DFT results

At the r2SCAN+rVV10 level, a RuAl(110)/YAlO3(001) (orthorhombic perovskite structure) stack shows a spacing of 1.74 Å.

At the r2SCAN+rVV10 level, NiAl(110) on Al-ended LiAlO2(101) (γ-LiAlO2 structure) shows a spacing of 1.67 Å.

At the r2SCAN+rVV10 level, Au(111) on Pd2Si(0001) (Fe2P structure) shows a spacing of 2.02 Å.

At the r2SCAN+rVV10 level, a NiAl(110)/Li-terminated LiAlO2(101) (γ-LiAlO2 structure) stack shows a spacing of 2.08 Å.

According to r2SCAN+rVV10, a Nb(110)/YB-terminated YB2(11−21) (aluminium diboride structure) stack has a spacing of 1.73 Å.

According to r2SCAN+rVV10, a Ba(110)/GaN(11−20) (wurtzite structure) stack has a spacing of 2.08 Å.

At the r2SCAN+rVV10 level, W(110) on PbF2(111) (fluorite structure) shows a spacing of 2.11 Å.

According to r2SCAN+rVV10, an Ag(001)/LaOBr(001) (matlockite structure) stack has a spacing of 2.92 Å.

According to r2SCAN+rVV10, Mo(110) on NaCl(110) (rock salt structure) has a spacing of 2.38 Å.

At the r2SCAN+rVV10 level, Ag(111) on ScPO4(100) (zircon structure) shows a spacing of 2.38 Å.

At the r2SCAN+rVV10 level, Mo(110) on Ga2O3(010) (β-gallia structure) (remark: the interface didn't stay intact) shows a spacing of 1.21 Å.

According to r2SCAN+rVV10, a Rh(111)/MoSi2(110) (molybdenum disilicide structure) stack has a spacing of 2.00 Å.